Calculated properties

We ran r²SCAN+U+rVV10 on Cr1 F8 V1 (P21, #4) and found that its cell volume V (Z = 2) is 257.4 Å³.
When Ac1 B1 Li2 S4 (I-42m, #121) is calculated with HSE06, the cell volume V is 300.5 Å³ and the number of atoms in the cell is 16.
When hexagonal Li3P (P63/mmc, #194) is calculated with PET-MAD-S 1.6+D3(BJ) (machine-learned potential), the cell volume V is 113.4 Å³ and the number of formula units Z is 2.
We ran r²SCAN+rVV10 on Bi2 Cu2 O4 Se2 Y1 (I4/mmm, #139) and found that its cell volume V (22 atoms) is 365.2 Å³.
We ran r2SCAN on As2 In3 P1 (Imm2, #44) and found that its cell volume V (Z = 2) is 330.3 Å³ and its volume per atom is 27.53 Å³.
We ran r2SCAN on Bi3 Ca2 F20 K3 Sr2 (Cmm2, #35) and found that its cell volume V is 961.2 Å³ and its number of formula units Z is 2.
When Cr5Si3 (F222) is calculated with r2SCAN, the cell volume V is 841.0 Å³ and the number of atoms in the cell is 64.
When α-Bi2SeO5 is calculated with PET-OMat-S+D3(BJ) (machine-learned potential), the cell volume V is 1028 Å³ and the number of formula units Z is 8.